Calculated properties

r²SCAN predicts that ZrNi<sub>2</sub>Pt (I-4m2, no. 119) has a formation energy relative to the convex hull of 77 meV atom⁻¹, a cohesive energy (E<sub>coh</sub>) of 5.80 eV atom⁻¹, a total DOS at the Fermi energy of 0.49 per eV per atom, a bare Sommerfeld coefficient of 4.64 mJ/(mol K²), a density of 11.82 g/cm³ and a heat of formation with spin-orbit effects included of -0.627 eV atom⁻¹.
r²SCAN gives ZrTiRh2 (P4/mmm) a formation energy relative to the convex hull of 55 meV atom⁻¹, a cohesive energy (E<sub>coh</sub>) of 6.13 eV atom⁻¹, a total DOS at the Fermi energy of 0.89 per eV per atom, a bare Sommerfeld coefficient of 8.40 mJ/(mol K²) and a density of 8.90 g/cm³.
r²SCAN predicts that Pd<sub>6</sub>Cu<sub>5</sub>Ge (Immm, no. 71) has a formation energy relative to the convex hull of 0.0 meV atom⁻¹, a cohesive energy (E<sub>coh</sub>) of 4.25 eV atom⁻¹, a total DOS at the Fermi energy of 0.23 per eV per atom, a bare Sommerfeld coefficient of 6.5 mJ/(mol K²) and a density of 10.64 g/cm³.
r²SCAN gives Pt<sub>6</sub>Ga<sub>2</sub>B (Fm-3m, no. 225) a formation energy relative to the convex hull of 111 meV atom⁻¹, a cohesive energy (E<sub>coh</sub>) of 5.47 eV atom⁻¹, a total DOS at the Fermi energy of 0.49 per eV per atom, a bare Sommerfeld coefficient of 10.35 mJ/(mol K²), a density of 16.73 g/cm³ and a heat of formation with spin-orbit effects included of -0.333 eV atom⁻¹.
r²SCAN+rVV10 gives SrNi (P6<sub>3</sub>/mmc, no. 194) a formation energy relative to the convex hull of 8 meV atom⁻¹, a cohesive energy (E<sub>coh</sub>) of 3.44 eV atom⁻¹, a total DOS at the Fermi energy of 0.45 per eV per atom, a bare Sommerfeld coefficient of 2.10 mJ/(mol K²) and a density of 4.32 g/cm³.
r²SCAN+rVV10 gives Ba<sub>6</sub>AuP<sub>2</sub> (C2/m, no. 12) a formation energy relative to the convex hull of 47 meV atom⁻¹, a cohesive energy (E<sub>coh</sub>) of 3.53 eV atom⁻¹, a total DOS at the Fermi energy of 0.45 per eV per atom, a bare Sommerfeld coefficient of 9.45 mJ/(mol K²), a density of 4.15 g/cm³ and a heat of formation with spin-orbit effects included of -0.834 eV atom⁻¹.
r²SCAN predicts that Ca<sub>3</sub>Ga<sub>2</sub> (C2/c, no. 15) has a formation energy relative to the convex hull of 9 meV atom⁻¹, a cohesive energy (E<sub>coh</sub>) of 2.84 eV atom⁻¹, a total DOS at the Fermi energy of 0.56 per eV per atom, a bare Sommerfeld coefficient of 6.65 mJ/(mol K²) and a density of 3.18 g/cm³.
r²SCAN predicts that Sr<sub>6</sub>InGa<sub>2</sub> (Immm, no. 71) has a formation energy relative to the convex hull of 35 meV atom⁻¹, a cohesive energy (E<sub>coh</sub>) of 2.44 eV atom⁻¹, a total DOS at the Fermi energy of 0.71 per eV per atom, a bare Sommerfeld coefficient of 15.03 mJ/(mol K²) and a density of 3.73 g/cm³.
r²SCAN predicts that Fe<sub>2</sub>NiGe<sub>2</sub> (Pmma, no. 51) has a formation energy relative to the convex hull of 110 meV atom⁻¹, a cohesive energy (E<sub>coh</sub>) of 4.38 eV atom⁻¹, a total DOS at the Fermi energy of 0.69 per eV per atom, a bare Sommerfeld coefficient of 8.10 mJ/(mol K²) and a density of 7.96 g/cm³.
r²SCAN predicts that TiRhPdCu (Pmmm, no. 47) has a formation energy relative to the convex hull of 1 meV atom⁻¹, a cohesive energy (E<sub>coh</sub>) of 5.11 eV atom⁻¹, a total DOS at the Fermi energy of 0.19 per eV per atom, a bare Sommerfeld coefficient of 1.84 mJ/(mol K²) and a density of 9.72 g/cm³.
r²SCAN predicts that WIr<sub>2</sub> (Cmcm, no. 63) has a formation energy relative to the convex hull of 23 meV atom⁻¹, a cohesive energy (E<sub>coh</sub>) of 7.75 eV atom⁻¹, a total DOS at the Fermi energy of 0.59 per eV per atom, a bare Sommerfeld coefficient of 4.17 mJ/(mol K²), a density of 21.53 g/cm³ and a heat of formation with spin-orbit effects included of -0.339 eV atom⁻¹.
r²SCAN+rVV10 predicts that TiTe<sub>2</sub> (P6<sub>3</sub>mc, no. 186) has a formation energy relative to the convex hull of 7 meV atom⁻¹, a cohesive energy (E<sub>coh</sub>) of 4.13 eV atom⁻¹, a total DOS at the Fermi energy of 0.45 per eV per atom, a bare Sommerfeld coefficient of 3.18 mJ/(mol K²), a density of 6.03 g/cm³ and a heat of formation with spin-orbit effects included of -0.821 eV atom⁻¹. When TiTe2 (CdI2 type, P-3m1) is measured, the density is 6.26 g/cm³ (X-ray diffraction). When TiTe2 (P-3m1) is measured, the cohesive energy is 3.84 eV per atom (heats of formation) and the formation enthalpy is -50.9 kcal/mol.
r²SCAN+rVV10 predicts that CsRb<sub>2</sub>PuCl<sub>5</sub> (Immm, no. 71) has a formation energy relative to the convex hull of 65 meV atom⁻¹, a cohesive energy (E<sub>coh</sub>) of 3.67 eV atom⁻¹, a total DOS at the Fermi energy of 0.14 per eV per atom, a bare Sommerfeld coefficient of 3.06 mJ/(mol K²), a density of 3.69 g/cm³ and a heat of formation with spin-orbit effects included of -2.216 eV atom⁻¹.
r²SCAN predicts that SrCa<sub>3</sub>Au (P2<sub>1</sub>/m, no. 11) has a formation energy relative to the convex hull of 50 meV atom⁻¹, a cohesive energy (E<sub>coh</sub>) of 2.65 eV atom⁻¹, a total DOS at the Fermi energy of 0.76 per eV per atom, a bare Sommerfeld coefficient of 9.00 mJ/(mol K²), a density of 3.46 g/cm³ and a heat of formation with spin-orbit effects included of -0.362 eV atom⁻¹.
r²SCAN gives TiTaAl (Pnma) a formation energy relative to the convex hull of 64 meV atom⁻¹, a cohesive energy (E<sub>coh</sub>) of 5.70 eV atom⁻¹, a total DOS at the Fermi energy of 0.68 per eV per atom, a bare Sommerfeld coefficient of 4.77 mJ/(mol K²), a density of 8.43 g/cm³ and a heat of formation with spin-orbit effects included of -0.284 eV atom⁻¹.
r²SCAN+rVV10 gives Y<sub>2</sub>MgSb<sub>4</sub> (P-4m2, no. 115) a formation energy relative to the convex hull of 67 meV atom⁻¹, a cohesive energy (E<sub>coh</sub>) of 3.95 eV atom⁻¹, a total DOS at the Fermi energy of 0.25 per eV per atom, a bare Sommerfeld coefficient of 4.20 mJ/(mol K²), a density of 5.84 g/cm³ and a heat of formation with spin-orbit effects included of -0.855 eV atom⁻¹.